Simulation summary

BaNiZnAl2 [No. 107]
functional: PBEsol+DMFT
Sommerfeld coefficient γ: 10.870 mJ/(mol K²)

MgF2 [I41/amd]
functional: r²SCAN
vibrational entropy S_vib at T = 50 K: 2.4 J/(mol K)
vibrational entropy S_vib at T = 100 K: 12.0 J/(mol K)
vibrational entropy S_vib at T = 200 K: 36.3 J/(mol K)
vibrational entropy S_vib at T = 298 K: 58.2 J/(mol K)
vibrational entropy S_vib at T = 600 K: 104.7 J/(mol K)
vibrational entropy S_vib at T = 1000 K: 141.3 J/(mol K)
lab value: MgF2 (sellaite, P42/mnm): standard entropy 57.22 J/(mol K) (298 K)

BaMgGa2Si [No. 44]
functional: r²SCAN
distance to the convex hull: 56 meV atom⁻¹
cohesive energy per atom: 3.22 eV per atom
total density of states (TDOS) at EF: 0.20 per eV per atom
Sommerfeld constant without mass enhancement: 2.40 mJ/(mol K²)
theoretical density: 4.75 g/cm³

CrRh4 (110) [No. 87], 8.4 Å film
functional: PBEsol+DMFT
Sommerfeld coefficient γ: 36.275 mJ/(mol K²)

HfNb3Sn2C2 [No. 156]
functional: r²SCAN
distance to the convex hull: 9 meV atom⁻¹
cohesive energy per atom: 6.49 eV per atom
total density of states (TDOS) at EF: 0.51 per eV per atom
Sommerfeld constant without mass enhancement: 9.52 mJ/(mol K²)
theoretical density: 9.21 g/cm³
ΔHf (incl. SOC): -0.567 eV per atom

Ta3Mo (100) [No. 12], 4.6 Å film
functional: PBEsol+DMFT
Sommerfeld coefficient γ: 13.904 mJ/(mol K²)

MgMnSi2O6 [No. 15]
functional: harmonic phonons (r2SCAN+U, with PBEsol+U's Born charges)
upper limit over lower limit of the lowest-frequency gap in the r2SCAN+U phonon spectrum (set to 1 without a gap): 1.03
phonon zero-point energy EZP from r2SCAN with a Hubbard U correction: 87.7 meV atom⁻¹
S_vib (298 K, r2SCAN+U): 155 J/(mol K)
r2SCAN+U harmonic constant-volume heat capacity at 298 K: 166 J/(mol K)

NiIn2GeO6 [No. 146]
functional: r2SCAN+U
vibrational entropy S_vib at T = 50 K: 9 J/(mol K)
vibrational entropy S_vib at T = 100 K: 40 J/(mol K)
vibrational entropy S_vib at T = 200 K: 115 J/(mol K)
vibrational entropy S_vib at T = 298 K: 183 J/(mol K)
vibrational entropy S_vib at T = 600 K: 333 J/(mol K)
vibrational entropy S_vib at T = 1000 K: 454 J/(mol K)

GaAsO4 [I41md]
functional: r²SCAN
Cv(50 K): 7.8 J/(mol K)
Cv(100 K): 33.0 J/(mol K)
Cv(200 K): 76.8 J/(mol K)
Cv(298 K): 103.8 J/(mol K)
Cv(600 K): 135.0 J/(mol K)
Cv(1000 K): 144.0 J/(mol K)
lab value: GaAsO4 (P3121): heat capacity 118.26 J/(mol K) (298 K)

A15 Nb3Pt
functional: PBEsol+DMFT
Sommerfeld coefficient γ: 15.696 mJ/(mol K²)

Rh4Ni5, film, in (100) orientation,, about 8 Å thick ({110} on the underlying cubic axes)
functional: PBEsol+DMFT
Sommerfeld coefficient γ: 101.52 mJ/(mol K²)

LiZrRhSn (110) [No. 216], 6.8 Å film
functional: PBEsol+DMFT
Sommerfeld coefficient γ: 5.044 mJ/(mol K²)

Ni5Si [No. 189]
functional: PBEsol+DMFT
Sommerfeld coefficient γ: 21.186 mJ/(mol K²)

PdGeAs4 [No. 14]
functional: r²SCAN
distance to the convex hull: 81 meV atom⁻¹
cohesive energy per atom: 3.37 eV per atom
total density of states (TDOS) at EF: 0.19 per eV per atom
Sommerfeld constant without mass enhancement: 2.70 mJ/(mol K²)
theoretical density: 6.84 g/cm³

Mg3RhPt2In3 [P-62m], (10-10) surface, 6.7 Å film
functional: PBEsol+DMFT
Sommerfeld coefficient γ: 11.520 mJ/(mol K²)

NiPd3 [P4/mmm]
functional: r²SCAN
distance to the convex hull: 0.0 meV atom⁻¹
cohesive energy per atom: 4.26 eV per atom
total density of states (TDOS) at EF: 0.75 per eV per atom
Sommerfeld constant without mass enhancement: 7.08 mJ/(mol K²)
theoretical density: 11.24 g/cm³